Computed values

crystal  space group  case  observed  theory  remark  E<sub>f</sub> [eV atom⁻¹]
ordered Cs<sub>0.75</sub>K<sub>0.25</sub>Te  #71  -  -  r2SCAN+rVV10  -  -1.0
Na<sub>2</sub>Mg<sub>3</sub>(SO<sub>4</sub>)<sub>3</sub>(OH)<sub>2</sub>·4H<sub>2</sub>O  #36  -  -  DFT-r2SCAN  -  -1.7
CuPt  #187  -  -  DFT-r2SCAN  -  -0.2
C18H32CdN6O6S2  P-1  -  -  r2SCAN+rVV10  -  -0.3
ordered Ge<sub>2.5</sub>Si<sub>0.5</sub>N<sub>4</sub>  #216  -  -  DFT-r2SCAN  -  -0.2
NdVO4  I41/amd  -  -  DFT-PBEsol  -  -3.0
Sc2Se3  Fddd  -  -  DFT-r2SCAN  -  -2.0
ordered Sr<sub>0.5</sub>Ca<sub>0.5</sub>IrO<sub>3</sub>  #38  1 + 1 superlattice  -  OFR2  doubtful: it includes the strain energy of another functional's geometry  -1.8
Au<sub>2</sub>CaZn<sub>10</sub>  #69  -  -  DFT-r2SCAN  -  -0.2
MgHg3SeTe3  R3m  -  -  PET-OMat-S (machine-learned potential)  -  -0.3
As<sub>2</sub>BGa<sub>4</sub>Sb<sub>3</sub>  #44  -  -  DFT-r2SCAN  -  -0.1
CaNb2O4  Pbcn  -  -  DFT-r2SCAN  -  -2.9
Ba<sub>24</sub>Hf<sub>5</sub>HgO<sub>36</sub>  #2  -  -  r2SCAN0  -  -3.0
CoFI  #11  -  -  DFT-HSE06  doubtful: it includes the strain energy of another functional's geometry  -1.6
SiP  P63mc  -  SiP (Cmc21): formation enthalpy = -15 kcal/mol  OFR2  doubtful: it includes the strain energy of another functional's geometry  0.1
Mn<sub>2</sub>N<sub>4</sub>WZn  #31  -  -  DFT-r2SCAN  -  -0.5